Computed values

the RPA on formation and cohesion (on PBEsol's orbitals) run on IrB (P-6m2) finished: formation energy E_f at the RPA level = -0.16 eV/atom